Calculated properties

We ran r²SCAN on B1 Ba2 Ga1 Pd6 (R-3m) and found that its worst-axis ρ0λ is 26.3 ×10⁻¹⁶ Ω m².

When Ag9 In13 Sr4 (P-6m2) is calculated with r²SCAN, the worst-axis ρ0λ is 32.6 ×10⁻¹⁶ Ω m².

We ran r²SCAN on Pd5 Sb2 Sr1 (Immm) and found that its worst-axis ρ0λ is 22.7 ×10⁻¹⁶ Ω m².

We ran r²SCAN on Cu1 Y2 Zn1 (P4/mmm) and found that its worst-axis ρ0λ is 15.9 ×10⁻¹⁶ Ω m².

We ran r²SCAN on Al1 Mg2 Sn1 (I4/mmm) and found that its worst-axis ρ0λ is 10.6 ×10⁻¹⁶ Ω m².

When Tl6PaCl12 (R-3) is calculated with r²SCAN+rVV10, the worst-axis ρ0λ is 785 ×10⁻¹⁶ Ω m² and the spin polarization P of the electric current is -95 %.

We ran r²SCAN on Ge1 In2 Sr8 (C2/m) and found that its worst-axis ρ0λ is 86.7 ×10⁻¹⁶ Ω m² and its spin polarization P of the electric current is 91 %.

We ran r²SCAN on Cu2 Mg1 Zn2 (R-3m) and found that its worst-axis ρ0λ is 12.0 ×10⁻¹⁶ Ω m².

We ran r²SCAN on Al1 In3 Pt2 Sc2 (Cm) and found that its worst-axis ρ0λ is 32.6 ×10⁻¹⁶ Ω m².

We ran r²SCAN on Pt1 Sc1 Sr1 (P4/nmm) and found that its worst-axis ρ0λ is 49.4 ×10⁻¹⁶ Ω m².

When Al1 Ni2 Ta1 (P6_3/mmc) is calculated with r²SCAN, the worst-axis ρ0λ is 28.4 ×10⁻¹⁶ Ω m² and the spin polarization P of the electric current is 21 %.

When In1 Zn1 Zr1 (P6_3/mmc) is calculated with r²SCAN, the worst-axis ρ0λ is 46.9 ×10⁻¹⁶ Ω m².